Simulation summary

1. Sr3Zn6Al3SiGe2 (C2, no. 5): PET-OMat-S (machine-learned potential) unit cell volume 614.7 Å³, number of formula units Z 2
2. Y2PtSe4 (Pbam, no. 55): r2SCAN+rVV10 unit cell volume 329.3 Å³, number of formula units Z 2
3. NiRhBi2 (P-3m1, no. 164): DFT (r2SCAN) unit cell volume 80.64 Å³, number of atoms in the cell 4
4. Zn2TiGeO6 (R3, no. 146): rigid-ion Morse (force field) unit cell volume (hexagonal axes) 293.3 Å³, number of atoms in the cell 30, volume per atom 9.777 Å³
5. ScTiSnN (P-6m2, no. 187): DFT (r2SCAN) unit cell volume 124.3 Å³, number of atoms in the cell 8
6. BaRhO6Br (P312, no. 149): DFT-PBEsol unit cell volume 130.3 Å³, number of atoms in the cell 9, volume per atom 14.48 Å³
7. FeMnNi3 (Cmcm, no. 63): PET-OMat-S (machine-learned potential) unit cell volume 231.1 Å³, number of atoms in the cell 20, volume per atom 11.55 Å³
8. ScTaO4 (C2/c): TM unit cell volume (Z = 4) 265.7 Å³
9. Y4GeAs2 (I-42d, no. 122): DFT (r2SCAN) unit cell volume 674.0 Å³, number of atoms in the cell 28
10. BaCaCu2AsP (C2/m, no. 12): MACE-MPA-0 (machine-learned potential) unit cell volume 524.7 Å³, number of formula units Z 4
11. AgSbSe2 (R-3m, no. 166): PET-MAD-S 1.6 (machine-learned potential) unit cell volume (hexagonal axes) 286.9 Å³, number of atoms in the cell 12, volume per atom 23.91 Å³
12. LiMg (P-6m2, no. 187): DFT-PBE unit cell volume (Z = 1) 42.51 Å³